Simulation summary

Compound  Symmetry  Method  E_form [eV/atom]
NiW  P21/m, no. 11  r2SCAN  0.06